DFT results

r2SCAN+rVV10 shifted to the HSE06 gap run on Rb2NaIrBr6 (space group P-3m1) finished: RI (long-wavelength limit) = 1.86, high-frequency dielectric constant = 3.46, refractive index at 589 nm = 1.91, birefringence Δn at long wavelengths = 0.020, optical anisotropy Δn (589 nm) = 0.025, Abbe number = 21
r2SCAN+U+rVV10 run on CoBa2Cl6 (space group #14) finished: C46 = 1.2 GPa
MS-PBEl run on D019 InTi3 finished: heat of formation = -0.19 eV atom⁻¹
r²SCAN run on SrRhZn4 (space group Pmma) finished: unscreened intraband plasma energy = 3.88 eV, minimum unscreened plasma energy over polarizations = 2.60 eV, first (lowest) plasmon energy = 11.21 eV, −ε1/ε2 at 633 nm = 0.71, solar absorptance of an opaque sample = 35 %, luminous transmittance T_lum for a 10 nm thin film = 35 %
r²SCAN run on CaHgSn (space group P63/mmc) finished: electric field gradient Vzz at Ca = 0.46 ×10²¹ V/m², EFG asymmetry parameter η at the Ca site = 0.00, Ca NQCC (absolute value) = 0.450 MHz, highest Ca NQR frequency = 0.096 MHz, electric field gradient Vzz at Sn = -14.8 ×10²¹ V/m², EFG asymmetry parameter η at the Sn site = 0.00
r2SCAN+rVV10 run on C8H4Cl2CuN2S4 (space group C2/m) finished: ρλ along the worst axis = 525 ×10⁻¹⁶ Ω m², degree of spin polarization of the current = -71 %
HSE06 with spin–orbit coupling run on defect chalcopyrite In2CdTe4 finished: intrinsic Seebeck coefficient at 900 K with DOS scattering = -757 μV/K
LDA run on LaRu2P2 (space group I4/mmm) finished: density of electronic states g(E) within roughly 0.2 eV on either side of the Fermi level = 0.562 states/eV per atom
r²SCAN run on OsLiRb3O4 (space group #15), osmium-189 Mössbauer spectra finished: Os isomer shift relative to a ¹⁸⁹Ir source = -2.02 mm/s
r2SCAN+U run on TiCrYO6 (space group #9) finished: T_Curie = 37 K, mean-field transition temperature TMF = 49 K, TCW = 49 K, total magnon bandwidth W_mag = 37 meV, magnon stiffness = 108 meV Å², exchange stiffness = 0.41 pJ/m
r2SCAN+rVV10 run on Pa2La2Te7 (space group #44) finished: heat of formation = -1.41 eV atom⁻¹
r2SCAN+rVV10 run on Ir (001) on a Hf-terminated SrHfO3 (010) substrate finished: interfacial separation = 2.06 Å
r2SCAN+U and HSE06 run on Mg4W2O9 (space group C2/c) finished: static dielectric constant = 12.4
r2SCAN+rVV10 run on C3H6NNaO4 (space group #14) finished: effective electron mass in the b direction = 5.0 mₑ, electron mass 28° off the ab-plane normal = 10 mₑ, effective electron mass at 28° to the a direction = 15 mₑ
PBEsol, with HSE06's band energies run on Y2TeSe2 (space group #71) finished: abs(S) at nh = 10¹⁸ cm⁻³ (same model) = 350 μV/K, density of states effective mass m*d of holes from HSE06 bands = 0.41 mₑ, electron mobility weighted by the density-of-states effective mass to the power 3/2 = 27 cm2/V·s, hole mobility weighted by the density-of-states effective mass to the power 3/2 = 24 cm2/V·s, ambipolar mobility = 85 cm2/V·s
r2SCAN+rVV10 run on alpha-BeBr2, temperature: 300 K finished: median group velocity of heat-carrying phonons along the direction of highest thermal conductivity = 2.7 km s⁻¹, median phonon scattering time for heat-carrying modes in the direction of best heat conduction = 4.6 ps
HSE06 run on Ba2MgMo4(P2O7)4 (space group P1) finished: calculated band gap = 2.77 eV
r²SCAN run on La2Rb2SSe3 (space group #156), in the Cs2La2SSe3 lattice finished: minimum optical phonon frequency ω_min at the Γ point (imaginary modes negative) = 25.69 cm⁻¹, mean high-frequency relative permittivity = 4.487, mean long-wavelength refractive index = 2.118, Δn (ne − no) = -0.245
r2SCAN+rVV10 run on In3BiTe2 (space group #139) finished: volumetric mass density = 7.51 g cm⁻³, signed distance to the hull of all other phases (positive above) = 30 meV/atom, E_coh = 2.86 eV atom⁻¹, D(EF) = 0.33 per eV per atom
r²SCAN run on alpha-GaPO4 finished: single-axis rms displacement u_rms (Ga, 0 K) = 0.040 Å, single-axis rms displacement u_rms (P, 0 K) = 0.042 Å, single-axis rms displacement u_rms (O, 0 K) = 0.062 Å
r²SCAN run on GaPtMn (space group #216) finished: largest atom-resolved magnetic moment = 3.99 Bohr magnetons, saturation magnetization = 0.00 T, magnitude of the spin polarization at the Fermi level = 0.00 %, E(lowest non-FM order) − E(FM) = -134 meV per magnetic atom; vs measured: saturation moment per atom = 1.06 μB (C1_b half-Heusler)
r2SCAN with HSE06 band edges run on NbCa2N3 (space group #15), Ca monovacancy (VCa), under the most favorable growth conditions for the defect finished: defect formation energy at the valence band maximum (q = +4) = 2.59 eV, defect formation energy at the valence band maximum (q = +1) = 3.41 eV, defect formation energy at the valence band maximum (q = -2) = 4.38 eV
HSE06 run on beta′-Mo3Gd2O12 finished: high-frequency dielectric constant = 3.16, real part of the refractive index = 1.78, Δn = 0.048, sub-gap reflectivity R = 0.079, electronic part of the polarisability (αel) = 29.1 Å³ per formula unit; vs measured: refractive index = 1.839 (orthorhombic, single crystal, at 632.8 nm, middle principal value)
r²SCAN run on Ga3Pt7 (space group #12) finished: interband contribution to ε2 at 0.5 eV = 61, interband contribution to ε2 at 0.75 eV = 64, interband contribution to ε2 at 1 eV = 47, interband contribution to ε2 at 1.25 eV = 35, interband contribution to ε2 at 1.5 eV = 30, interband contribution to ε2 at 2 eV = 25